First-principles data

Within DFT (r2SCAN), MgNbRh$_{2}$ (I4/mmm, No. 139) is found to have a 400–700 nm absorption cross section per volume of a sphere in water in the small-particle limit of 9.7 μm²/μm³ and a 700–1350 nm absorption cross section per volume of a sphere in water in the small-particle limit of 4.7 μm²/μm³.

Within r2SCAN+rVV10, Cl$_{6}$K$_{3}$NaTl$_{2}$ (C2/m, No. 12) is found to have a zz component of the Na electric-field-gradient tensor in its principal axis system of -0.08 ×10²¹ V/m², an EFG asymmetry parameter η at the Na site of 0.18, a modulus of the sodium nuclear quadrupole coupling e²Qq/h of 0.200 MHz, a position of the highest-frequency peak in the sodium NQR spectrum of 0.101 MHz, a zz component of the Tl electric-field-gradient tensor in its principal axis system of 2.05 ×10²¹ V/m² and an EFG asymmetry parameter η at the Tl site of 0.06.

BaCuIn$_{3}$ (Pm$\bar{3}$m, No. 221) was studied in SOGGA, where its enthalpy of formation equals -0.15 eV/atom.

The point defect Sc$_{Mg}$ in hexagonal rubidium magnesium fluoride (2a site, fractional coordinates 0, 0, 0, growth limit where the defect forms most readily) was studied in r2SCAN with HSE06 band edges (remark: further charges may be stable), where its defect formation energy at mid-gap equals -1.74 eV.

Within DFT (r2SCAN), Ba5Pd2In (I4/mcm) is found to have a distance between nearest palladium atoms of 2.87 Å, a Ba–Pd nearest-neighbor distance of 3.37 Å and a Ba–In nearest-neighbor distance of 3.73 Å.

Within r2SCAN+rVV10, K$_{3}$S$_{3}$Tl (C2/m, No. 12) is found to have a band center ε_3p − E$_{VBM}$ of occupied S states of -0.85 eV.

Within r2SCAN+rVV10, amorphous 69ZnO–19WO$_{3}$–12GeO$_{2}$ (mol%) (remark: a learned potential made the glass) is found to have a vibrational specific heat (harmonic, T = 100 K) of 0.205 J g⁻¹ K⁻¹, a vibrational specific heat (harmonic, T = 150 K) of 0.286 J g⁻¹ K⁻¹, a vibrational specific heat (harmonic, T = 200 K) of 0.345 J g⁻¹ K⁻¹, a vibrational specific heat (harmonic, T = 250 K) of 0.390 J g⁻¹ K⁻¹, a vibrational specific heat (harmonic, T = 300 K) of 0.423 J g⁻¹ K⁻¹ and a vibrational specific heat (harmonic, T = 400 K) of 0.467 J g⁻¹ K⁻¹.

Br$_{6}$InSbTl$_{2}$ (R3, No. 146) was studied in hybrid DFT (HSE06), where its computed direct band gap equals 2.46 eV, its computed energy gap including spin-orbit interaction equals 2.09 eV and its computed smallest direct gap including spin–orbit coupling (SOC) equals 2.13 eV.